- hexagonal Ru(10-10) deposited on cubic CoAl(110): r2SCAN+rVV10 work of separation 4.60 J m⁻², shortest interatomic distance across the interface 2.34 Å, contact potential -0.145 eV
- R-3m Ge4As2Te7(0001) on R-3m SnSb2Te4(0001): r2SCAN+rVV10 work of separation 0.39 J m⁻², shortest interatomic distance across the interface 3.61 Å
- orthorhombic SrGa2Te4(010) deposited on trigonal BaMg2P2(0001): r2SCAN+rVV10 work of separation 0.47 J m⁻², shortest interatomic distance across the interface 2.90 Å, dipole-induced potential shift at the interface -0.26 eV
- Fe(110) on AlF3(01−12) (rhombohedral trifluoride structure): r2SCAN+rVV10 (remark: this method failed a lab check: a work of adhesion's change between two substrates) work of separation 0.64 J m⁻², W_adh (upper limit 2 × metal surface energy) 0.64 J m⁻², contact angle θ 141 °
- trigonal CaZn2As2(10-11) deposited on cubic InP(110), coincidence cell 3: r2SCAN+rVV10 work of separation 0.537 J m⁻², shortest interatomic distance across the interface 2.36 Å, dipole-induced potential shift at the interface -0.642 eV
- Na2O(110)/Cu(001) interface: r2SCAN+rVV10 (remark: this method failed a lab check: a work of adhesion's change between two substrates) work of separation 1.08 J m⁻², W_adh (upper limit 2 × metal surface energy) 1.08 J m⁻², contact angle θ 118 °
- tetragonal SmSF(001) deposited on tetragonal Ca4Sb2O(001): r2SCAN+rVV10 work of separation 0.42 J m⁻², shortest interatomic distance across the interface 2.87 Å, dipole-induced potential shift at the interface 0.88 eV
- rhombohedral Al4C3(0001) deposited on trigonal CaI2(0001): r2SCAN+rVV10 work of separation 0.236 J m⁻², shortest interatomic distance across the interface 3.50 Å, dipole-induced potential shift at the interface 0.184 eV